DFT results

| Formula | Symmetry | System | Theory | Remark | Result |
|---|---|---|---|---|---|
| Mn3CoPt12 | P4/mmm | - | DFT-r2SCAN | metallic, and in good metals electrons carry most of the heat | bulk/shear modulus ratio 2.55; longitudinal sound velocity vL 4.44 km s⁻¹; transverse speed of sound 2.25 km s⁻¹; vm 2.52 km s⁻¹; Debye temperature 306 K; minimum lattice contribution to the thermal conductivity 0.82 W/m·K |
| La3Ag3Sb4 | I-43d | - | r2SCAN+rVV10 | - | number of 5s electrons per antimony atom in filled states 1.6; occupied Sb 5s band centre relative to the VBM -8.99 eV; number of 5p electrons per antimony atom in filled states 3.8; occupied Sb 5p band centre relative to the VBM -2.06 eV |
| film of Nb(110) on pseudobrookite-structured Ta3N5(110) | - | - | r2SCAN+rVV10 | this method failed its lab check | ideal work of separation 2.93 J/m2; interfacial work of adhesion (bounded above by 2γ of the metal) 2.93 J/m2; contact angle 80 deg |
| TiSn5O12 | P2/c | - | r2SCAN+rVV10 | - | shear modulus 92 GPa; Young's modulus E 240 GPa |
| Fr3IF2 | Immm | - | r2SCAN+rVV10 | - | average Bader volume of Fr 43.1 Å3; average Bader volume of I 61.9 Å3; average Bader volume of F 18.9 Å3 |
| FeRh4IrPt2 | P2/m | - | DFT-r2SCAN | - | EFG tensor eigenvalue Vzz for Fe -1.72 ×10²¹ V/m² |
| Ag2Al2Se3S | C2 | interstitial H | r2SCAN with HSE06 band edges | - | zero-phonon line energy E_ZPL for capture of an electron by the defect with charge 0 1.28 eV; Franck-Condon shift dFC for capture of an electron by a center of charge 0 1.02 eV; average phonon energy ⟨ħω⟩ for electron trapping at a defect of charge 0 30 meV; classical CC-diagram barrier to nonradiative electron trapping by a defect of charge 0 0.02 eV |
| Ba2FePtO6 | Fm-3m | - | r2SCAN+U | - | absorption cross section per unit volume of a small sphere in water from 400 to 700 nm 8.9 μm²/μm³; absorption cross section per unit volume of a small sphere in water from 700 to 1350 nm 2.8 μm²/μm³ |
| KPbMgCl6 | P-31c | - | r2SCAN+rVV10 | - | EFG tensor eigenvalue Vzz for Mg -0.104 ×10²¹ V/m²; asymmetry parameter of the electric field gradient at Mg 0.00; modulus of the magnesium nuclear quadrupole coupling e²Qq/h 0.501 MHz; highest pure quadrupole resonance frequency of magnesium 0.150 MHz; EFG tensor eigenvalue Vzz for Cl 10.0 ×10²¹ V/m²; asymmetry parameter of the electric field gradient at Cl 0.75 |
| PtPd2Tl | P4/mmm | +0.8% (001) biaxial strain | PET-OMAD-S (machine-learned potential) | - | energy relative to the unstrained structure 0.905 meV/atom; average of the two in-plane principal stresses (tension taken as positive) 1.089 GPa |
| K3CuS2 | R-3c | at 300 K | r2SCAN+rVV10 | - | lattice contribution to the thermal conductivity 1.9 W/m·K; κL (isotopically pure) 1.9 W/m·K; lattice thermal conductivity of a polycrystal with 100 nm grains 1.4 W/m·K; lattice thermal diffusivity αL 1.4 mm²/s; volumetric heat capacity at constant volume 1.32 MJ/(m³ K); mode-heat-capacity-weighted average anharmonic linewidth as a percentage of frequency 3.1 |
| RbMnZrS3 | Cmcm | - | DFT-r2SCAN | - | local magnetic moment on Mn 3.74 μ_B; local magnetic moment on Zr -0.25 μ_B |
| Zn3Ga2Cr12Se24 | I-4m2 | - | DFT-r2SCAN | - | me* (∥ ab) 0.23 m0; effective electron mass in the c direction 0.24 m0 |
| Zr3Pd2NiAl3 | P-62m | -1% uniaxial strain along [11-20] | DFT-r2SCAN | - | lattice parameter a 7.048 Å; lattice constant c 3.576 Å; ρ 6.781 g/cc; ⟨dNN⟩ 2.631 Å; minimum first-shell distance around Ni 2.461 Å; longest Ni–neighbour distance in the first coordination sphere 2.468 Å |
| PdInGa | Pnma | - | DFT-r2SCAN | - | Pd 4d contribution to N(EF) in states per eV per Pd atom 0.21; In 5s contribution to N(EF) in states per eV per In atom 0.12; In 5p contribution to N(EF) in states per eV per In atom 0.21; Ga 4s contribution to N(EF) in states per eV per Ga atom 0.11; Ga 4p contribution to N(EF) in states per eV per Ga atom 0.26 |
| BaAg2SiTe3S | Cm | mobile holes (h⁺) | HSE06 + spin-orbit coupling | - | S at carrier concentration 1e+18 cm⁻³ and T = 900 K 541 μV/K; S at carrier concentration 1e+19 cm⁻³ and T = 900 K 346 μV/K; S at carrier concentration 1e+20 cm⁻³ and T = 900 K 173 μV/K; S at carrier concentration 1e+21 cm⁻³ and T = 900 K 86 μV/K |
| La2MnVS6 | P21/c | - | DFT-r2SCAN | - | single-crystal elastic constant C11 99.8 GPa; single-crystal elastic constant C12 63.4 GPa; single-crystal elastic constant C13 56.1 GPa; single-crystal elastic constant C22 117 GPa; single-crystal elastic constant C23 55.7 GPa; single-crystal elastic constant C33 150 GPa |
| InP(110) [F-43m]/BeTe(110) [F-43m] | - | - | DFT-HSE06 | - | valence band discontinuity ΔEv (positive if higher in InP) -0.21 eV |
| Sc4CoCu2Al | R-3m | - | DFT-r2SCAN | - | free-carrier plasma frequency 3.73 eV; √⟨v_F²⟩ 3.85 ×10⁵ m/s; ρ0 × λ 14.3 ×10⁻¹⁶ Ω m²; lowest plasma frequency ωp 3.42 eV; highest plasma frequency ωp in any direction 3.88 eV; resistivity × MFP along the best axis 13.4 ×10⁻¹⁶ Ω m² |
| Hf3Pt2Se10 | C2/m | two-dimensional crystal, 1 layer thick | r2SCAN+D3(BJ) | - | cleavage energy Ecl 0.34 J/m2 |
| LaY7O12 | C2/c | lanthanum self-interstitial, at the allowed chemical potentials that minimize its formation energy | r2SCAN with HSE06 band edges | - | E_form (EF at midgap) 0.31 eV |
| FeAs4 | C2221 | iron-site vacancy, at the allowed chemical potentials that minimize its formation energy | r2SCAN with HSE06 band edges | further charges may be stable | formation energy (charge -2, Fermi level at VBM) 3.05 eV |
| CaLaO2 | R-3m | - | DFT-r2SCAN | - | magnetization M 0.00 μ_B/atom |
| TlPbI3 | Cmcm | (011)-oriented surface, I termination above I and I, from the bulk band edges | DFT-HSE06 | - | surface ionization potential (IP) 6.59 eV |